Computed values

Al1 As1 S1 Zn1 (space group No. 160)
functional: HSE06
theoretical direct band gap: 2.27 eV